compound  space group  method  result
YZr2Zn9  R-3m  r2SCAN  average Bader volume per Y atom 16.4 Å3; average Bader volume per Zr atom 16.9 Å3; average Bader volume per Zn atom 16.4 Å3
Sr3Ga2Sn4  C2/m  r2SCAN  elastic stiffness C46 0.6 GPa
PbPdIO6  C2  r2SCAN  E_hull 32 meV/atom; energy of cohesion 3.39 eV per atom; density 6.82 g/cm3; formation energy with SOC -0.536 eV per atom
Sc4AgP  F-43m  r2SCAN  DOS at the Fermi level 0.87 per eV per atom